Calculated properties

According to DFT (r2SCAN), Ni5Pr [P6/mmm] has an interband ε2 (0.5 eV) of 78, an interband ε2 (0.75 eV) of 51, an interband ε2 (1 eV) of 45, an interband ε2 (1.25 eV) of 36, an interband ε2 (1.5 eV) of 30 and an interband ε2 (2 eV) of 24.
According to DFT (r2SCAN), Bi2Ni2La [P4/nmm] has an interband ε2 (0.5 eV) of 76, an interband ε2 (0.75 eV) of 44, an interband ε2 (1 eV) of 29, an interband ε2 (1.25 eV) of 16, an interband ε2 (1.5 eV) of 16 and an interband ε2 (2 eV) of 16.
At the DFT (r2SCAN) level, InPd14Mg [P4/mmm] shows an interband ε2 (0.5 eV) of 86, an interband ε2 (0.75 eV) of 72, an interband ε2 (1 eV) of 48, an interband ε2 (1.25 eV) of 33, an interband ε2 (1.5 eV) of 26 and an interband ε2 (2 eV) of 18.
According to DFT (r2SCAN), SnGaAg [Imm2] has an interband ε2 (3 eV) of 15 and an interband ε2 (5 eV) of 3.9.
According to DFT (r2SCAN), Ga4Pd3Ca2 [Fmmm] has an interband ε2 (3 eV) of 7.3 and an interband ε2 (5 eV) of 5.8.
At the DFT (r2SCAN) level, Ru4YCa [F-43m] shows an interband ε2 (3 eV) of 11 and an interband ε2 (5 eV) of 6.3.
According to DFT (r2SCAN), Hf5NbZn4 [P4/mmm] has an interband ε2 (0.5 eV) of 52, an interband ε2 (0.75 eV) of 37, an interband ε2 (1 eV) of 35, an interband ε2 (1.25 eV) of 25, an interband ε2 (1.5 eV) of 22 and an interband ε2 (2 eV) of 24.
At the DFT (r2SCAN) level, Pt3IrHf4 [Pmm2] shows an interband ε2 (3 eV) of 15 and an interband ε2 (5 eV) of 13.
At the DFT (r2SCAN) level, BaAu2ZnIn [I-4m2] shows an interband ε2 (3 eV) of 7.5 and an interband ε2 (5 eV) of 5.4.
At the DFT (r2SCAN) level, Ni5B3 [I4/mcm] shows an interband ε2 (3 eV) of 7.8 and an interband ε2 (5 eV) of 8.7.
At the DFT (r2SCAN) level, Rh2MgSc [P4/mmm] shows an interband ε2 (3 eV) of 8.3 and an interband ε2 (5 eV) of 12.
At the DFT (r2SCAN) level, Ir3Ti2Y [P4/mmm] shows an interband ε2 (0.5 eV) of 53, an interband ε2 (0.75 eV) of 44, an interband ε2 (1 eV) of 34, an interband ε2 (1.25 eV) of 25, an interband ε2 (1.5 eV) of 29 and an interband ε2 (2 eV) of 31.
According to r²SCAN+rVV10, Y2PdTe [Cmcm] has an interband ε2 (0.5 eV) of 51, an interband ε2 (0.75 eV) of 20, an interband ε2 (1 eV) of 16, an interband ε2 (1.25 eV) of 12, an interband ε2 (1.5 eV) of 9.5 and an interband ε2 (2 eV) of 9.3.
According to DFT (r2SCAN), HfY2As3 [P-3m1] has an interband ε2 (0.5 eV) of 5.8, an interband ε2 (0.75 eV) of 24, an interband ε2 (1 eV) of 10, an interband ε2 (1.25 eV) of 7.6, an interband ε2 (1.5 eV) of 6.5 and an interband ε2 (2 eV) of 6.4.
According to DFT (r2SCAN), Ca2Ag [P-62m] has an interband ε2 (0.5 eV) of 51, an interband ε2 (0.75 eV) of 47, an interband ε2 (1 eV) of 37, an interband ε2 (1.25 eV) of 23, an interband ε2 (1.5 eV) of 14 and an interband ε2 (2 eV) of 6.8.
At the DFT (r2SCAN) level, Al6PdRu5 [Immm] shows an interband ε2 (3 eV) of 11 and an interband ε2 (5 eV) of 6.0.